DFT results

[DFT (r2SCAN)] MgPdSn [R-3m], (10-11) surface: vacuum work function = 3.86 eV
[DFT (r2SCAN)] Sc8RhPd2 [C2/m], (001) surface, ScPd termination above Sc: vacuum work function = 3.14 eV
[WC] Ti3RuZn2, (101)-oriented film, ~9 Å slab cut parallel to {310} of the cubic parent structure, with Hf occupying the outermost Ti sites: vacuum work function = 3.35 eV
[r²SCAN+SOC] TiTa4Nb5 [P4/mmm], (101) surface, 9.6 Å film: vacuum work function = 3.67 eV
[DFT (r2SCAN)] La4MgIr [F-43m], (111) surface, 3 La termination above Mg3Ir: vacuum work function = 2.71 eV
[LAK] ZrTi2Sn2Se10, neutral Sn vacancy in a sheet, 30-atom cell (remark: doubtful): vacuum work function = 5.91 eV
[r²SCAN+rVV10] BaAg3Zn2 [P6/mmm], (11-20) surface: vacuum work function = 3.64 eV
[DFT (r2SCAN)] W2MnB2 [P4/mbm], (110) surface, ending in half a plane of B over W: vacuum work function = 4.67 eV
[DFT (r2SCAN)] BaCoRhGe2 [I-4m2], (103) surface, ending in Co over Ge: vacuum work function = 3.68 eV
[DFT (r2SCAN)] Ti8C4O3 [C2/m], (110) surface, ending in half a plane of Ti over C2O2, 4 Ti and C2O: vacuum work function = 3.56 eV
[DFT (r2SCAN)] Hf3NiPt2 [Cmcm], (131) surface, spin-restricted: vacuum work function = 4.11 eV
[DFT (r2SCAN)] MoMn2B4 [Immm], (110) surface: vacuum work function = 4.73 eV